Calculations on PdNi (P4/nmm) with DFT-r2SCAN yield a total spin moment of 1.01 μB per formula unit.

Calculations on NiPd3 (Pm-3m) with LAK (remark: doubtful) yield a total spin moment of 2.13 μB per formula unit.

With DFT-PBEsol, we obtain for HfZr2Co6Sn3 (Immm) (remark: another spin order may be lower) a total spin moment of 5.99 μB per formula unit.

Calculations on Hf2CuGe2 (C2/m) with DFT-r2SCAN yield a total spin moment of 0.00 μB per formula unit.

With DFT-r2SCAN, we obtain for Am6HfO12 (R-3) a total spin moment of 34.00 μB per formula unit.

Calculations on Cs2ZnF4 (I4/mmm) with DFT-r2SCAN yield a total spin moment of 0.00 μB per formula unit.

Calculations on orthoferrite SmFeO3 with revPBE (remark: in its own antiferromagnetic order; 4f moments left out) yield a total spin moment of 0.00 μB per formula unit.

With DFT-r2SCAN, we obtain for Li2MnF5 (C2/c) a total spin moment of 0.00 μB per formula unit.